Calculations on perovskite MgCoH3 with r2SCAN yield a D_calc of 3.98 g/cm^3, an E_compound − E_competing phases of 44 meV per atom and an atomisation energy per atom of 2.90 eV atom⁻¹.
With HSE06, we obtain for CsKMg2F6 (Fm-3m, no. 225) a mean atomic volume of 14.0 Å³ per atom.
Calculations on ThNiP (P63/mmc, no. 194) with r2SCAN yield a ΔH_f of -1.30 eV atom⁻¹.
Calculations on GaBP2 (P-4m2, no. 115) (at 3 GPa) with PBEsol0 yield a calculated energy gap of 1.59 eV.
With at 0 K, r2SCAN+rVV10, we obtain for LiVWO6 (R3, no. 146) a largest clamped electro-optic coefficient of 29.36 pm/V, a clamped (n³r)_max of 376.3 pm/V and a maximum clamped EO figure of merit n³r/ε_r (ε_r in the field direction) of 19.73 pm/V.
Calculations on GaBPSb (P3m1, no. 156) (at 6 GPa) with PBEsol yield a softest optical mode frequency at q = 0 (negative if unstable) of 67.12 cm^-1, a mean κ_lat (T = 300 K) of 75.08 W m⁻¹ K⁻¹, an in-plane (⊥ c) lattice thermal conductivity at 300 K of 83.52 W m⁻¹ K⁻¹, a lattice contribution to the c-axis thermal conductivity at 300 K of 58.19 W m⁻¹ K⁻¹ and an average lattice thermal conductivity of the isotopically pure crystal at 300 K of 78.62 W m⁻¹ K⁻¹.
Calculations on cesium bismuth molybdate (Pccm, no. 49) with r2SCAN yield a net magnetic moment μ of 0.00 μB per atom.
Calculations on CsSrPd3Sb3 (Pmmm) with r2SCAN+rVV10 yield a calculated energy gap of 0.00 eV.
With phonons alone in PBEsol, at 300 K, we obtain for Ta2GaC MAX phase an electronic mean free path ℓ at T = 300 K of 7.8 nm.
With r2SCAN, we obtain for nickel chromate (Cmmm, no. 65) a ΔH_f of -1.49 eV atom⁻¹.
Calculations on antiperovskite Fe3RhN (Pm-3m, no. 221) with PBEsol yield a ρ_ph(300 K) along the most conductive axis of 29.04 micro-ohm cm, an average transport spin polarization P (phonon scattering only) of 39 %, a magnitude of the average transport spin polarization (electron–phonon scattering only) of 39 % and a maximum spin polarization of the phonon-limited current over all directions of 39 %.
With HSE06, we obtain for Li2ThBi2 (P-3m1, no. 164) a calculated minimum direct energy gap of 1.33 eV.
With PET-MAD-S 1.6 (machine-learned potential), we obtain for K2Cd2PSb (P3m1) a G_Hill of 10.72 GPa, an E_Hill of 27.73 GPa, a second-order elastic constant C11 of 60.08 GPa, a second-order elastic constant C12 of 21.10 GPa, a second-order elastic constant C13 of 6.19 GPa and a second-order elastic constant C33 of 30.76 GPa.
Calculations on MgZnSe2 (R-3m, no. 166) (+1.12% shear strain between [11-20] and [0001]) with r2SCAN yield a nearest-neighbor distance averaged over all atoms of 2.665 angstrom, a minimum distance from Se to its nearest neighbors of 2.645 angstrom and a longest Se–neighbour distance in the first coordination sphere of 2.727 angstrom.
With r2SCAN+rVV10, we obtain for Zr2CSb2 (P-3m1, no. 164) a net magnetic moment μ of 0.00 μB per atom.
Calculations on NiGa2 (P-3m1, no. 164) (on the lattice of NiAl2) with MACE-MPA-0 (machine-learned potential) (remark: without LO-TO splitting) yield a highest optical phonon frequency at Γ of 224 cm^-1.